Computed values

We ran vdW-DF3-opt1 on cubic CdCa$_3$O$_4$ [Pm$\bar{3}$m, cubic] and found that its unit cell volume is 106.9 Å³ and its number of atoms in the cell is 8.
We ran MACE-MPA-0 (machine-learned potential) on orthorhombic Ru$_2$TiHf$_3$ [Amm2, orthorhombic] and found that its unit cell volume is 213.8 Å³ and its number of formula units Z is 2.
When 2H-tungsten ditelluride is calculated with rVV10, the unit cell volume is 159.8 Å³ and the number of atoms in the cell is 6.
When trigonal BiMnCsCl$_6$ [P312, trigonal] is calculated with PBEsol, the unit cell volume (Z = 1) is 305.2 Å³.
We ran r2SCANh on orthorhombic rhodium(III) sulfide (Rh$_2$S$_3$) [Pbcn, orthorhombic] and found that its unit cell volume (Z = 4) is 312.2 Å³ and its volume per atom is 15.61 Å³.
We ran PET-OMat-S (machine-learned potential) on monoclinic Co$_2$Fe$_2$Mn [C2/m, monoclinic] and found that its unit cell volume is 108.3 Å³ and its number of atoms in the cell is 10.
When tetragonal W$_4$VAs [I4/mmm, tetragonal] is calculated with r²SCAN, the unit cell volume (24 atoms) is 401.0 Å³ and the volume per atom is 16.71 Å³.
When MgHgTe2 [Pmn21] is calculated with r²SCAN, the unit cell volume (8 atoms) is 256.4 Å³.